With r²SCAN, we obtain for YH3 [P-3c1] a shear modulus μ of 57.8 GPa, a modulus of elasticity in tension of 140 GPa, a transverse contraction ratio of 0.21, a density of 3.99 g/cc, an incompressibility K of 81.5 GPa and a universal elastic anisotropy (AU) of 0.52. When it is measured, the density is 3.946 g/cm³ (hexagonal) and the bulk modulus is 71.9 GPa (hexagonal (hcp metal sublattice), pressure derivative 5.0, equation of state fit).

Calculations on the Ag3CuIn(100) surface [Pnma] (slab thickness = 10.5 Å) with HSE yield a calculated band gap of 0.0 eV.

With r2SCAN with HSE06 band edges, we obtain for largely disordered Zr3Ni on amorphous Al2O3 with 7 O/nm² between them (remark: a learned potential made the glass; doubtful) a Schottky barrier height for holes of 4.855 eV.

With AM05, we obtain for Ti6Mo2CuNi3 [I4mm] (remark: doubtful: it includes the strain energy of another functional's geometry) a mixing enthalpy with respect to P4/mmm Ti3MoCu2 and P4/mmm Ti3MoNi2 of 2.598 meV/atom.

With r²SCAN, we obtain for AgCuF6 [R-3] an elastic stiffness constant C11 of 60.9 GPa, an elastic stiffness constant C12 of -5.7 GPa, an elastic stiffness constant C13 of 31.9 GPa, an elastic stiffness constant C33 of 92.6 GPa, an elastic stiffness constant C44 of 51.4 GPa and an elastic stiffness constant C14 of -24.1 GPa.

Calculations on NaBaSbSe3 [P2_1/c] with HSE yield a calculated band gap of 2.2 eV.

With r2SCAN+rVV10, we obtain for Pa-3 MgSe2(100) on top of Fm-3m NaBr(100), lattice match 2 a separation work of 0.188 J m⁻², a shortest nearest-neighbour distance across the interface of 2.92 Å and an interface dipole (ID) of 0.355 eV.

With r²SCAN, we obtain for Mn4ZnAlC2 [P-6m2] a ρλ product along the least favorable axis of 28.0 ×10⁻¹⁶ Ω m².

With GGA-PBEsol, we obtain for AuBiS2 [R-3m] a lowest ω_opt(Γ) (< 0 if imaginary) of 42.88 cm^-1, an orientationally averaged electronic relative permittivity εr,∞ of 9.936 and a direction-averaged n(0) of 3.152.

With r2SCAN+rVV10, we obtain for the K2BiInS4(011) surface [P2/c] an E_surf of 0.4 J m⁻².

Calculations on the (010) surface of Hf2Ga3 [Fdd2] (ending in Ga over Hf) with r²SCAN yield a work function φ of 4.5 eV.

Calculations on wurtzite cadmium monoxide (+2% uniaxial deformation along [1-100]) with SOGGA yield a lowest ω_opt(Γ) (< 0 if imaginary) of 55.17 cm^-1.